Formula & Symmetry & Case & Method & Remark & Result \\
\hline
TmNiSb(110) [F-43m]/ZrCoBi(110) [F-43m] & - & - & r2SCAN+rVV10 & - & ideal work of separation (W_sep) 3.50 J/m2; shortest film–substrate distance 2.60 Å; dipole potential step across the interface -0.0688 eV \\
Pd6LuNaO8 & Pm-3 & - & r²SCAN & - & Fermi-level DOS projected onto Lu 5d orbitals (per eV per Lu atom) 0.004; Fermi-level DOS projected onto Lu 4f orbitals (per eV per Lu atom) 0.001; Fermi-level DOS projected onto Pd 4d orbitals (per eV per Pd atom) 0.29; Fermi-level DOS projected onto O 2p orbitals (per eV per O atom) 0.054 \\
In5Ho3 & Cmcm & - & r²SCAN & 4f levels left out & theoretical VBM–CBM gap 0.00 eV \\
LaSrAsSe & R3m & - & r2SCAN+rVV10 with HSE06 band edges & - & Fermi-level limit for hole doping measured upward from the top of the valence band 0.48 eV; n-type pinning energy below the conduction band minimum -0.05 eV \\
GaBaF5 & P2_1 & - & r²SCAN & - & second-order elastic constant C46 4.5 GPa \\
IrRe6B3 & P6_3mc & - & r²SCAN & - & ΔH_f -0.22 eV atom⁻¹ \\
PbCsI2Br & Pnma & - & PBE+D3 & - & theoretical VBM–CBM gap 1.85 eV \\
VTiN & P3m1 & - & PBEsol & - & ΔH_f -1.25 eV atom⁻¹ \\
ErLi2Au3 & P4/mmm & - & PBEsol & not the ground state & mass density 12.45 g/cm3; nearest-neighbor distance averaged over all atoms 2.770 Å; unit-cell parameter a 3.281 Å; lattice parameter c 9.566 Å; ⟨d_NN⟩ (Er site, 14-fold coordination) 3.147 Å \\
Co2TaTi3 & P4/mmm & - & r²SCAN & - & C_abs/V of a small sphere in water (400–700 nm) 11 μm²/μm³; C_abs/V of a small sphere in water (700–1350 nm) 4.8 μm²/μm³ \\
In3RbS5(100) surface & P2/m & outermost layer a half-occupied layer of S, subsurface S and InS, from the bulk band edges & r2SCAN+rVV10 & - & surface electron affinity 4.71 eV \\
Zn2Zr6Mg & C2/m & - & r²SCAN & - & ΔH_f -0.06 eV atom⁻¹ \\
Rh2MoMg & P4/mmm & - & r²SCAN & - & bulk modulus B 178 GPa \\
hexagonal LuH3 & - & - & r²SCAN & - & second-order elastic constant C11 207 GPa; second-order elastic constant C12 59.3 GPa; second-order elastic constant C13 21.6 GPa; second-order elastic constant C33 193 GPa; second-order elastic constant C44 48.0 GPa; second-order elastic constant C14 -2.1 GPa \\
CeOF & P4/nmm & - & r2SCAN+U & - & electron effective mass in the ab plane 11 mₑ; m_e* along c 19 mₑ \\
Zn4Pt3PdCa2 & P-4m2 & - & r²SCAN & - & ρλ figure of merit along the worst transport axis 24.0 ×10⁻¹⁶ Ω m² \\